Computed values

1. NiTeO4 in No. 14: r2SCAN+U vibrational entropy S_vib at T = 50 K 3.6 J/(mol K), vibrational entropy S_vib at T = 100 K 19.8 J/(mol K), vibrational entropy S_vib at T = 200 K 62.4 J/(mol K), vibrational entropy S_vib at T = 298 K 100.8 J/(mol K), vibrational entropy S_vib at T = 600 K 188.4 J/(mol K), vibrational entropy S_vib at T = 1000 K 260.4 J/(mol K)
2. Lu6RuO12 in No. 148: r²SCAN vibrational entropy S_vib at T = 50 K 36 J/(mol K), vibrational entropy S_vib at T = 100 K 120 J/(mol K), vibrational entropy S_vib at T = 200 K 285 J/(mol K), vibrational entropy S_vib at T = 298 K 424 J/(mol K), vibrational entropy S_vib at T = 600 K 716 J/(mol K), vibrational entropy S_vib at T = 1000 K 950 J/(mol K)
3. Sr2(CN2)F2 in No. 164: r²SCAN vibrational entropy S_vib at T = 50 K 12.6 J/(mol K), vibrational entropy S_vib at T = 100 K 46.2 J/(mol K), vibrational entropy S_vib at T = 200 K 114.8 J/(mol K), vibrational entropy S_vib at T = 298 K 166.6 J/(mol K), vibrational entropy S_vib at T = 600 K 270.2 J/(mol K), vibrational entropy S_vib at T = 1000 K 352.8 J/(mol K)
4. C3H3N3O2 in No. 14: r2SCAN+rVV10 vibrational entropy S_vib at T = 50 K 15 J/(mol K), vibrational entropy S_vib at T = 100 K 44 J/(mol K), vibrational entropy S_vib at T = 200 K 90 J/(mol K), vibrational entropy S_vib at T = 298 K 128 J/(mol K), vibrational entropy S_vib at T = 600 K 228 J/(mol K), vibrational entropy S_vib at T = 1000 K 331 J/(mol K)
5. HfZr2Ni4Bi2Sb2 in I-42m: r²SCAN vibrational entropy S_vib at T = 50 K 36 J/(mol K), vibrational entropy S_vib at T = 100 K 125 J/(mol K), vibrational entropy S_vib at T = 200 K 275 J/(mol K), vibrational entropy S_vib at T = 298 K 375 J/(mol K), vibrational entropy S_vib at T = 600 K 561 J/(mol K), vibrational entropy S_vib at T = 1000 K 701 J/(mol K)
6. Sr2MgSbAs in No. 36: r2SCAN+rVV10 vibrational entropy S_vib at T = 50 K 25.5 J/(mol K), vibrational entropy S_vib at T = 100 K 75.0 J/(mol K), vibrational entropy S_vib at T = 200 K 147.0 J/(mol K), vibrational entropy S_vib at T = 298 K 193.5 J/(mol K), vibrational entropy S_vib at T = 600 K 279.0 J/(mol K), vibrational entropy S_vib at T = 1000 K 342.5 J/(mol K)
7. FeB-type HfB in Pnma: r²SCAN vibrational entropy S_vib at T = 50 K 2.8 J/(mol K), vibrational entropy S_vib at T = 100 K 11.8 J/(mol K), vibrational entropy S_vib at T = 200 K 29.0 J/(mol K), vibrational entropy S_vib at T = 298 K 43.2 J/(mol K), vibrational entropy S_vib at T = 600 K 73.6 J/(mol K), vibrational entropy S_vib at T = 1000 K 98.0 J/(mol K)
8. Sr4MgSi2N6 in No. 70: r²SCAN vibrational entropy S_vib at T = 50 K 21 J/(mol K), vibrational entropy S_vib at T = 100 K 75 J/(mol K), vibrational entropy S_vib at T = 200 K 183 J/(mol K), vibrational entropy S_vib at T = 298 K 272 J/(mol K), vibrational entropy S_vib at T = 600 K 463 J/(mol K), vibrational entropy S_vib at T = 1000 K 619 J/(mol K)
9. ScAlIrO6 in No. 163: r²SCAN vibrational entropy S_vib at T = 50 K 5.4 J/(mol K), vibrational entropy S_vib at T = 100 K 25.2 J/(mol K), vibrational entropy S_vib at T = 200 K 81.9 J/(mol K), vibrational entropy S_vib at T = 298 K 137.7 J/(mol K), vibrational entropy S_vib at T = 600 K 267.3 J/(mol K), vibrational entropy S_vib at T = 1000 K 375.3 J/(mol K)
10. antifluorite Na2O: r²SCAN vibrational entropy S_vib at T = 50 K 3.0 J/(mol K), vibrational entropy S_vib at T = 100 K 16.2 J/(mol K), vibrational entropy S_vib at T = 200 K 48.0 J/(mol K), vibrational entropy S_vib at T = 298 K 72.9 J/(mol K), vibrational entropy S_vib at T = 600 K 121.8 J/(mol K), vibrational entropy S_vib at T = 1000 K 159.3 J/(mol K) [lab value: standard entropy 75.1 J/(mol K) (298 K)]
11. Ba2Zn2SbAsF2 in P4mm: r²SCAN vibrational entropy S_vib at T = 50 K 43.2 J/(mol K), vibrational entropy S_vib at T = 100 K 120.0 J/(mol K), vibrational entropy S_vib at T = 200 K 234.4 J/(mol K), vibrational entropy S_vib at T = 298 K 308.8 J/(mol K), vibrational entropy S_vib at T = 600 K 444.8 J/(mol K), vibrational entropy S_vib at T = 1000 K 546.4 J/(mol K)
12. Sr2PrSbO6 in No. 14: r²SCAN vibrational entropy S_vib at T = 50 K 20 J/(mol K), vibrational entropy S_vib at T = 100 K 69 J/(mol K), vibrational entropy S_vib at T = 200 K 163 J/(mol K), vibrational entropy S_vib at T = 298 K 239 J/(mol K), vibrational entropy S_vib at T = 600 K 394 J/(mol K), vibrational entropy S_vib at T = 1000 K 517 J/(mol K)
13. Na2UF6 in P-3: r2SCAN+U vibrational entropy S_vib at T = 50 K 19.8 J/(mol K), vibrational entropy S_vib at T = 100 K 69.3 J/(mol K), vibrational entropy S_vib at T = 200 K 169.2 J/(mol K), vibrational entropy S_vib at T = 298 K 243.9 J/(mol K), vibrational entropy S_vib at T = 600 K 391.5 J/(mol K), vibrational entropy S_vib at T = 1000 K 503.1 J/(mol K)
14. Sr3Al2As4 in C2/c: r2SCAN+rVV10 vibrational entropy S_vib at T = 50 K 37.8 J/(mol K), vibrational entropy S_vib at T = 100 K 114.3 J/(mol K), vibrational entropy S_vib at T = 200 K 234.0 J/(mol K), vibrational entropy S_vib at T = 298 K 315.9 J/(mol K), vibrational entropy S_vib at T = 600 K 467.1 J/(mol K), vibrational entropy S_vib at T = 1000 K 580.5 J/(mol K)
15. BaCrF5 in No. 19: r2SCAN+U vibrational entropy S_vib at T = 50 K 16.8 J/(mol K), vibrational entropy S_vib at T = 100 K 53.9 J/(mol K), vibrational entropy S_vib at T = 200 K 123.9 J/(mol K), vibrational entropy S_vib at T = 298 K 178.5 J/(mol K), vibrational entropy S_vib at T = 600 K 289.1 J/(mol K), vibrational entropy S_vib at T = 1000 K 375.9 J/(mol K)
16. Na2CrTi2Se6 in No. 2: r²SCAN vibrational entropy S_vib at T = 50 K 38 J/(mol K), vibrational entropy S_vib at T = 100 K 130 J/(mol K), vibrational entropy S_vib at T = 200 K 279 J/(mol K), vibrational entropy S_vib at T = 298 K 381 J/(mol K), vibrational entropy S_vib at T = 600 K 566 J/(mol K), vibrational entropy S_vib at T = 1000 K 705 J/(mol K)